We ran r²SCAN on BSeBr [Pnma] and found that its magnetic moment per formula unit is 0.00 μB. When HfVS3Te [P3m1] is calculated with vdW-DF-C09 (remark: another spin order may be lower), the total magnetic moment per formula unit is 1.10 μB. When Zn2SiSe4 [I-42m] is calculated with r²SCAN, the magnetic moment is 0.00 μB/formula unit. When Pb6Cs [Fm-3] is calculated with PBE, the total spin moment is 0.00 μB/formula unit. We ran r2SCAN+rVV10 on Pb2BaSb2 [R3m] and found that its magnetic moment is 0.00 μB per formula unit. We ran r²SCAN on AgCsO [I4/mmm] and found that its total magnetic moment is 0.00 μB/formula unit. We ran r2SCAN+U+rVV10 on ReFeF7 [C222_1] and found that its net magnetic moment is 0.00 μB/formula unit. We ran r2SCAN+rVV10 on V2MoS6 [C2/m] and found that its net moment m per formula unit is 0.00 Bohr magnetons. We ran PBEsol on ZnIr2Ti3C [Fd-3m] and found that its magnetic moment is 0.00 μB/formula unit. We ran r²SCAN on AlCo2 [P-3m1] and found that its magnetic moment is 2.76 μB/formula unit. When Pu2Ba2O7 [Imma] is calculated with r²SCAN, the net magnetic moment is 0.00 μB per formula unit. We ran HISS on PdPtCo2 [P4/nmm] and found that its total magnetic moment is 4.75 μB per formula unit.